compound, space group, case, theory, remark, result
Zn2OS, "I-42d, tetragonal", n-type conduction, r2SCAN with spin–orbit coupling, -, Seebeck coefficient at 300 K (doping 1e+18 per cm³) -281 μV/K; Seebeck coefficient at 300 K (doping 1e+19 per cm³) -112 μV/K; Seebeck coefficient at 300 K (doping 1e+20 per cm³) -30 μV/K
MnMo4V5, "P4/mmm, tetragonal", -, r2SCAN, -, plasma frequency 5.59 eV; rms Fermi velocity 5.29 ×10⁵ m/s; resistivity times mean free path 8.96 ×10⁻¹⁶ Ω m²; lowest plasma frequency 4.15 eV; highest plasma frequency 6.18 eV; resistivity times mean free path along best axis 7.37 ×10⁻¹⁶ Ω m²
In2Zn2SrBa, "P-3m1, trigonal", -, r2SCAN, -, interband ε2 (0.5 eV) 19; interband ε2 (0.75 eV) 31; interband ε2 (1 eV) 37; interband ε2 (1.25 eV) 28; interband ε2 (1.5 eV) 25; interband ε2 (2 eV) 14
CuGa3P2Se2, P-4m2, (001) surface, r2SCAN+rVV10, may be polar, surface energy 1.32 J/m²
LiGdO2, Pnma, -, "r2SCAN+U, at the ground state's structure", -, estimated depth of Ce³⁺'s 5d level below the conduction band 0.50 eV
MnKHP3O10, "C2/c, monoclinic", -, r2SCAN+U, -, mean Bader basin volume (K) 22.1 Å³; mean Bader basin volume (Mn) 7.7 Å³; mean Bader basin volume (H) 1.1 Å³; mean Bader basin volume (P) 2.9 Å³; mean Bader basin volume (O) 16.9 Å³
Al8ZrC7, "R-3m, rhombohedral", -, r2SCAN, -, vibrational free energy (50 K) 85 meV/atom; vibrational free energy (100 K) 84 meV/atom; vibrational free energy (200 K) 80 meV/atom; vibrational free energy (298 K) 69 meV/atom; vibrational free energy (600 K) 4 meV/atom; vibrational free energy (1000 K) -135 meV/atom
Li3BrCl2, Imm2, -, PBEsol, -, volume 21.5 Å³ per atom
FeYSi, "P-62m, hexagonal", -, r2SCAN, -, volume 18.3 Å³ per atom
graţianite (MnBi2S4), -, (51-5) surface, r2SCAN+rVV10, -, surface energy 0.57 J/m²
Sr3OsN3, Cmcm, -, r2SCAN, -, "sizes of spin moments (with spin-orbit coupling, Os) 0.27 μB"
Ni5ScSb, "P4/mmm, tetragonal", -, r2SCAN, -, states at Fermi level with spin-orbit coupling 0.18 per eV per atom
Al4Ga2N3As3, "P3m1, trigonal", -1.6% [1-100] uniaxial strain, PET-OMAD-S (machine-learned potential), -, "energy relative to the unstrained cell 0.811 meV/atom; uniaxial stress, positive in tension -1.214 GPa"
RbSO2F, P21/m, -, r2SCAN, without LO-TO splitting, highest zone-center phonon 1186 cm⁻¹
Mg2CuAu4In, R-3m, -, r2SCAN, -, interband ε2 (0.5 eV) 88; interband ε2 (0.75 eV) 54; interband ε2 (1 eV) 25; interband ε2 (1.25 eV) 19; interband ε2 (1.5 eV) 17; interband ε2 (2 eV) 20
AgY2ScC, P4/mmm, -, PET-MAD-S 1.6 (machine-learned potential), -, lowest optical phonon at the zone centre (negative if imaginary) 73.49 cm⁻¹
ZnHf3N, "C2/m, monoclinic", -, r2SCAN, -, reflectance (450 nm) 49 %; reflectance (550 nm) 52 %; reflectance (633 nm) 51 %; reflectance (650 nm) 51 %
Au3Cd2Si, "R-3m, rhombohedral", -, HSE06, -, volume 18.4 Å³ per atom
skutterudite Os4PrAs12, -, -, r2SCAN, -, unscreened plasma energy of free electrons 2.05 eV; lowest plasmon 19.21 eV; sunlight absorbed by an opaque piece 56 %; daylight through a 10 nm film 27 %; mean interband ε2 from 800 to 2500 nm 5.8
MnSr2N3, "Cmce, orthorhombic", -, r2SCAN, -, mean phonon frequency (Sr) 134 cm-1; mean phonon frequency (Mn) 349 cm-1; mean phonon frequency (N) 437 cm-1
Sn4Pd2LaBa, "Amm2, orthorhombic", -, r2SCAN, -, unscreened plasma energy of free electrons 4.27 eV; least unscreened plasma energy over polarisations 2.97 eV; lowest plasmon 11.67 eV; sunlight absorbed by an opaque piece 47 %; daylight through a 10 nm film 31 %; width of hyperbolic range 0.00 eV
In2TeSe4, "I4/m, tetragonal", Sb on the Te site, DD-RSH-CAM, -, transition level above valence band (+1/0) 1.22 eV; transition level below conduction band (+1/0) 0.97 eV; transition level above valence band (0/-1) 1.83 eV; transition level below conduction band (0/-1) 0.36 eV
GaB2N2P, "I-4m2, tetragonal", under biaxial strain of -1.2% in the (001) plane, PBEsol, -, strain normal to the (001) plane 0.780 %
In8Zn3Ba3, "Immm, orthorhombic", -, r2SCAN, -, resistivity times mean free path along worst axis 35.7 ×10⁻¹⁶ Ω m²
InPtLu, "P-62m, hexagonal", -, r2SCAN, -, elastic constant (C11) 174 GPa; elastic constant (C12) 103 GPa; elastic constant (C13) 97.2 GPa; elastic constant (C33) 131 GPa; elastic constant (C44) 57.2 GPa
Ba4SbAsO, Cmcm, -, r2SCAN+rVV10 shifted to the HSE06 gap, -, refractive index at 589 nm (along a) 3.20; refractive index at 589 nm (along b) 3.50; refractive index at 589 nm (along c) 3.20
CuPd6Ba2Si, "C2/m, monoclinic", -, r2SCAN, -, interband ε2 (0.5 eV) 25; interband ε2 (0.75 eV) 18; interband ε2 (1 eV) 17; interband ε2 (1.25 eV) 17; interband ε2 (1.5 eV) 20; interband ε2 (2 eV) 19
Ga3Zn, "I4/mmm, tetragonal", -, HSE12, -, computed band gap 0.00 eV
CaSrBaSiCl2, "Imm2, orthorhombic", -, r2SCAN, -, density 3.128 g/cm³; mean distance to the nearest neighbour 3.047 Å; mean distance from Ba to its 6 nearest neighbours 3.223 Å; mean distance from Ca to its 6 nearest neighbours 3.181 Å
Cu3Sr2O5, "Cmmm, orthorhombic", -, r2SCAN+U, -, bulk modulus 115 GPa
ScCuFrF6, "Imma, orthorhombic", -, r2SCAN, -, energy above hull 0.0 meV/atom; density 4.92 g/cm³; formation energy with spin-orbit coupling -3.200 eV/atom
KBaFeO3, Cmce, -, r2SCAN+U, -, largest spin moment within a sphere 3.65 μB; best other order less best altermagnet -1.0 meV per magnetic atom